Simulation summary

rhombohedral Co4Ga4Ge in No. 166 by r²SCAN → cell volume V (hexagonal axes, 27 atoms) 337.0 Å³
Ba2TiO4 in I4/mmm by PET-OMat-S (machine-learned potential) → unit cell volume 221.4 Å³, number of atoms in the cell 14, volume per atom 15.82 Å³
tetragonal NiAgTe in No. 129 by r²SCAN → unit cell volume 111.9 Å³, number of atoms in the cell 6
InB3N4 in P3m1 by PBEsol → volume of the unit cell (Z = 1) 62.99 Å³
monoclinic Zr3Co2Ge4 in No. 12 by r²SCAN → unit-cell volume 295.6 Å³, number of formula units Z 2
Cs2S2 in Pbam by r²SCAN+rVV10 → unit-cell volume 269.5 Å³, number of formula units Z 2
trigonal SnTi3CGe3 in No. 156 by HSE06 → unit cell volume (Z = 1) 147.0 Å³, volume per atom 18.37 Å³
cubic V6IrGe in No. 200 by PBEsol → cell volume (8 atoms) 105.0 Å³